First-principles data

According to r2SCAN, PtNa2O2 (No. 71) has a rms displacement along one axis at 298 K (Na) of 0.109 Å, a rms displacement along one axis at 298 K (Pt) of 0.076 Å and a rms displacement along one axis at 298 K (O) of 0.091 Å. At the r2SCAN level, Zr2ON2 (No. 139) shows a rms displacement along one axis at 298 K (Zr) of 0.068 Å, a rms displacement along one axis at 298 K (O) of 0.127 Å and a rms displacement along one axis at 298 K (N) of 0.081 Å. At the r2SCAN level, BaP3 (No. 12) shows a rms displacement along one axis at 298 K (Ba) of 0.108 Å and a rms displacement along one axis at 298 K (P) of 0.102 Å. According to r2SCAN, MnLa6Ge2S14 (No. 143) has a rms displacement along one axis at 298 K (La) of 0.088 Å, a rms displacement along one axis at 298 K (Mn) of 0.109 Å, a rms displacement along one axis at 298 K (Ge) of 0.086 Å and a rms displacement along one axis at 298 K (S) of 0.095 Å. According to r2SCAN, ErNaSe2 (No. 166) has a rms displacement along one axis at 298 K (Na) of 0.138 Å, a rms displacement along one axis at 298 K (Er) of 0.091 Å and a rms displacement along one axis at 298 K (Se) of 0.092 Å. According to r2SCAN, Ba3SeO6 (R-3) has a rms displacement along one axis at 298 K (Ba) of 0.106 Å, a rms displacement along one axis at 298 K (Se) of 0.074 Å and a rms displacement along one axis at 298 K (O) of 0.140 Å. At the r2SCAN level, BiScO3 (R3c) shows a rms displacement along one axis at 298 K (Bi) of 0.086 Å, a rms displacement along one axis at 298 K (Sc) of 0.074 Å and a rms displacement along one axis at 298 K (O) of 0.092 Å. At the r2SCAN+U level, KCoO2 (P4/nmm) shows a rms displacement along one axis at 298 K (K) of 0.117 Å, a rms displacement along one axis at 298 K (Co) of 0.080 Å and a rms displacement along one axis at 298 K (O) of 0.100 Å. According to r2SCAN, rock-salt CdS (Fm-3m) has a rms displacement along one axis at 298 K (Cd) of 0.104 Å and a rms displacement along one axis at 298 K (S) of 0.107 Å. According to r2SCAN, ordered CaHf0.5Ti0.5O3 (No. 14) has a rms displacement along one axis at 298 K (Ca) of 0.083 Å, a rms displacement along one axis at 298 K (Hf) of 0.056 Å, a rms displacement along one axis at 298 K (Ti) of 0.062 Å and a rms displacement along one axis at 298 K (O) of 0.079 Å. At the r2SCAN level, Ti5GeSb2 (No. 140) shows a rms displacement along one axis at 298 K (Ti) of 0.074 Å, a rms displacement along one axis at 298 K (Ge) of 0.070 Å and a rms displacement along one axis at 298 K (Sb) of 0.072 Å. According to r2SCAN, CuSbO3F (No. 2) has a rms displacement along one axis at 298 K (Cu) of 0.088 Å, a rms displacement along one axis at 298 K (Sb) of 0.070 Å, a rms displacement along one axis at 298 K (O) of 0.094 Å and a rms displacement along one axis at 298 K (F) of 0.102 Å. At the r2SCAN+U level, CoBa2F6 (No. 2) shows a rms displacement along one axis at 298 K (Ba) of 0.095 Å, a rms displacement along one axis at 298 K (Co) of 0.084 Å and a rms displacement along one axis at 298 K (F) of 0.126 Å. According to r2SCAN+rVV10, CuYBaTe3 (No. 63) has a rms displacement along one axis at 298 K (Ba) of 0.121 Å, a rms displacement along one axis at 298 K (Y) of 0.103 Å, a rms displacement along one axis at 298 K (Cu) of 0.140 Å and a rms displacement along one axis at 298 K (Te) of 0.103 Å. According to r2SCAN, BaKB5O9 (No. 14) has a rms displacement along one axis at 298 K (K) of 0.124 Å, a rms displacement along one axis at 298 K (Ba) of 0.097 Å, a rms displacement along one axis at 298 K (B) of 0.090 Å and a rms displacement along one axis at 298 K (O) of 0.104 Å. At the r2SCAN+U+rVV10 level, Mn(H2PO4)2·2H2O (P21/c) shows a rms displacement along one axis at 298 K (Mn) of 0.101 Å, a rms displacement along one axis at 298 K (H) of 0.166 Å, a rms displacement along one axis at 298 K (P) of 0.101 Å and a rms displacement along one axis at 298 K (O) of 0.132 Å. According to r2SCAN, CaSnF6 (R-3) has a rms displacement along one axis at 298 K (Ca) of 0.123 Å, a rms displacement along one axis at 298 K (Sn) of 0.115 Å and a rms displacement along one axis at 298 K (F) of 0.172 Å. At the r2SCAN+U level, LiMn3(HSeO3)6(SeO3)2 (R-3) shows a rms displacement along one axis at 298 K (Li) of 0.143 Å, a rms displacement along one axis at 298 K (Mn) of 0.092 Å, a rms displacement along one axis at 298 K (H) of 0.164 Å, a rms displacement along one axis at 298 K (Se) of 0.104 Å and a rms displacement along one axis at 298 K (O) of 0.128 Å. According to r2SCAN+rVV10, AlMnLa3Se7 (No. 173) has a rms displacement along one axis at 298 K (La) of 0.099 Å, a rms displacement along one axis at 298 K (Mn) of 0.108 Å, a rms displacement along one axis at 298 K (Al) of 0.098 Å and a rms displacement along one axis at 298 K (Se) of 0.097 Å. At the r2SCAN+rVV10 level, ThNI (No. 129) shows a rms displacement along one axis at 298 K (Th) of 0.075 Å, a rms displacement along one axis at 298 K (N) of 0.084 Å and a rms displacement along one axis at 298 K (I) of 0.111 Å. At the r2SCAN level, ZrRhCa2O6 (No. 14) shows a rms displacement along one axis at 298 K (Ca) of 0.084 Å, a rms displacement along one axis at 298 K (Rh) of 0.050 Å, a rms displacement along one axis at 298 K (Zr) of 0.058 Å and a rms displacement along one axis at 298 K (O) of 0.081 Å. According to r2SCAN+U, orthorhombic MoCaO3 has a rms displacement along one axis at 298 K (Ca) of 0.082 Å, a rms displacement along one axis at 298 K (Mo) of 0.053 Å and a rms displacement along one axis at 298 K (O) of 0.080 Å. According to r2SCAN+rVV10, ordered GeSe0.25S0.75 (No. 2) has a rms displacement along one axis at 298 K (Ge) of 0.118 Å, a rms displacement along one axis at 298 K (Se) of 0.110 Å and a rms displacement along one axis at 298 K (S) of 0.114 Å. According to r2SCAN, NiSc2 (No. 227) has a rms displacement along one axis at 298 K (Sc) of 0.112 Å and a rms displacement along one axis at 298 K (Ni) of 0.149 Å.